DFT results

potassium-intercalated graphite (KC₈) | r2SCAN meta-GGA | nearest-neighbour spacing d(C–C): 1.43 Å | dNN(K–C): 3.01 Å
monoclinic Ce₂NiIr (No. 11) | r2SCAN meta-GGA | dNN(Ce–Ni): 2.79 Å | dNN(Ce–Ir): 2.80 Å
NaAg2PO4 (I-42m) | r2SCAN meta-GGA | dNN(P–O): 1.55 Å | dNN(Ag–O): 2.36 Å | dNN(Na–O): 2.42 Å
trigonal BaUTaO₆ (No. 163) | r2SCAN+U | dNN(Ta–O): 2.00 Å | dNN(U–O): 2.15 Å | dNN(Ba–O): 2.73 Å
SrCuGa2Al (I-4m2) | r2SCAN meta-GGA | dNN(Cu–Ga): 2.56 Å | dNN(Ga–Al): 2.56 Å | dNN(Sr–Ga): 3.28 Å
rhombohedral NaLi₂AsF₆ (No. 146) | r2SCAN meta-GGA | dNN(Li–F): 1.84 Å | dNN(As–F): 1.87 Å | dNN(Na–F): 2.32 Å
monoclinic cerium tantalate | r2SCAN+U | dNN(Ta–O): 1.92 Å | dNN(Ce–O): 2.35 Å
Fr2SnPo3 (C2/m) | r2SCAN+rVV10 | dNN(Sn–Po): 2.79 Å | dNN(Fr–Po): 3.86 Å
hexagonal LuCuSn (No. 194) | r2SCAN meta-GGA | dNN(Cu–Sn): 2.57 Å | dNN(Lu–Cu): 3.13 Å
monoclinic Rb₈Rh₃O₈ (No. 12) | r2SCAN+rVV10 | dNN(Rh–O): 1.81 Å | dNN(Rb–O): 2.76 Å
triclinic C₂₆H₂₄CdF₂N₈O₁₀ (No. 2) | r2SCAN+rVV10 | dNN(O–H): 0.97 Å | dNN(N–H): 1.02 Å | dNN(C–H): 1.08 Å | dNN(C–O): 1.22 Å | dNN(C–N): 1.32 Å | dNN(C–F): 1.35 Å
tetragonal Na₂Sm₂Ti₃O₁₀ (No. 139) | r2SCAN meta-GGA | dNN(Ti–O): 1.75 Å | dNN(Na–O): 2.27 Å | dNN(Sm–O): 2.47 Å